DFT results

Tc9Al8Ge10 (Cm) was studied in r2SCAN, where its volume of the unit cell (54 atoms) equals 765.2 Å³.

Ba3ZrSn2O9 (P-3m1) was studied in r2SCAN, where its volume of the unit cell (15 atoms) equals 215.1 Å³ and its volume per atom equals 14.34 Å³.

Within r2SCAN, CaLa4Ru (P21/m) is found to have a unit cell volume (Z = 2) of 428.6 Å³ and a volume per atom of 35.72 Å³.

Within r2SCAN, Y4CuAuZn2 (Pmm2) is found to have a volume of the unit cell (Z = 1) of 178.3 Å³.

Within r2SCAN, NiAs-type IrSn (P63/mmc) is found to have a cell volume V of 77.64 Å³ and a number of formula units Z of 2.

Within r2SCAN, Ti3Sn (Pm-3m) is found to have a unit-cell volume (Z = 1) of 71.70 Å³.

Sc4PAs3 (Cmmm) was studied in PET-OMat-S (machine-learned potential), where its conventional cell volume equals 323.2 Å³ and its number of atoms in the cell equals 16.

Li3UO4 (I4/mmm) was studied in r2SCAN, where its cell volume (16 atoms) equals 167.0 Å³.

LiLuZnWO6 (P21) was studied in r2SCANh, where its volume of the conventional unit cell equals 217.4 Å³ and its number of formula units Z equals 2.

Zr3Sb2 (R-3m) was studied in MACE-MPA-0 (machine-learned potential), where its unit cell volume (hexagonal axes, 30 atoms) equals 744.7 Å³ and its volume per atom equals 24.82 Å³.

strontium pyrotantalate (Sr2Ta2O7) (Fd-3m) was studied in PBE, where its unit cell volume equals 1238 Å³ and its number of atoms in the cell equals 88.

Within r2SCAN+rVV10, ScAlP (Cmme) is found to have a cell volume V of 2778 Å³ and a number of atoms in the cell of 156.

Within HSE06, Pt5Sn (P-1) is found to have a unit cell volume of 95.16 Å³ and a number of atoms in the cell of 6.

Within r2SCAN, SrMo2SnAs6 (P-1) is found to have a conventional cell volume of 438.6 Å³ and a number of formula units Z of 2.

NaBaBi (P-62m) was studied in r2SCAN+rVV10, where its volume of the unit cell (Z = 3) equals 328.1 Å³.

Within r2SCAN, wurtzite gallium mononitride (P63mc) is found to have a cell volume of 45.68 Å³ and a number of formula units Z of 2.

Within PBE, Al3In3P5As (P1) is found to have a unit cell volume (12 atoms) of 286.4 Å³.

Within HSE06, Ba2HgAsSb (P21/m) is found to have a cell volume of 372.2 Å³ and a number of formula units Z of 2.

Within r2SCAN, CaC6 (R-3m) is found to have a conventional cell volume (hexagonal axes, Z = 3) of 217.1 Å³.

Within SevenNet-0 (machine-learned potential), MgAl7 (R-3m) (remark: doubtful: it relaxed to a cell whose proportions differ from the given one's by over 8%) is found to have a volume of the conventional unit cell (hexagonal axes, Z = 3) of 413.9 Å³.

Cu2Al (Cmcm) was studied in r2SCAN, where its volume of the unit cell equals 147.4 Å³ and its number of formula units Z equals 4.

Within r2SCAN, Ti2VC2 (C2/m) is found to have a cell volume V of 231.2 Å³ and a number of atoms in the cell of 20.

Ca2MgPN (P4/mmm) was studied in r2SCAN, where its unit-cell volume equals 93.10 Å³ and its number of formula units Z equals 1.

Within r2SCAN, Mo4RhB4 (C2/m) is found to have a cell volume V of 580.0 Å³, a number of atoms in the cell of 54 and a volume per atom of 10.74 Å³.

Ba2La2S5 (Ima2) was studied in PBEsol, where its unit cell volume (36 atoms) equals 1150 Å³ and its volume per atom equals 31.94 Å³.

Cu2ZnTiS4 (I-4) was studied in MACE-MPA-0 (machine-learned potential), where its volume of the conventional unit cell (16 atoms) equals 311.1 Å³.

Within r2SCAN, tetrataenite (FeNi) is found to have a volume of the unit cell (Z = 1) of 22.32 Å³ and a volume per atom of 11.16 Å³.

Within r2SCAN, ScMgPd2Ga2 (P-3m1) is found to have a volume of the conventional unit cell (Z = 1) of 100.4 Å³.

monoclinic ZrO2 (P21/c) was studied in PET-MAD-S 1.6 (machine-learned potential), where its cell volume equals 141.7 Å³ and its number of formula units Z equals 4.

Within PET-OMat-S+D3(BJ) (machine-learned potential), elemental sulfur (S) (Cmme) (remark: doubtful: it relaxed to a cell whose proportions differ from the given one's by over 8%) is found to have a unit-cell volume of 182.6 Å³ and a number of atoms in the cell of 8.

MoRu3 (P63/mmc) was studied in HSEsol+SOC, where its volume of the unit cell (Z = 2) equals 107.6 Å³.

Within rMS-RPBEl, NbTiFe (Imma) (remark: doubtful: it relaxed to a cell whose proportions differ from the given one's by over 8%) is found to have a volume of the unit cell (Z = 4) of 179.8 Å³.